DFT results

* Na₂PbSnF₆ [R3]: r2SCAN shifted to the HSE06 gap lowest photon energy with direct absorption coefficient α_dir ≥ 1 μm⁻¹ 4.90 eV, calculated offset of the absorption onset above the band gap 0.00 eV, lowest photon energy with direct absorption coefficient α_dir ≥ 10 μm⁻¹ 5.18 eV, α_direct at λ = 589 nm 0.00 per μm, ideal solar cell efficiency η (thickness L = 0.5 μm, direct absorption) 0.0 %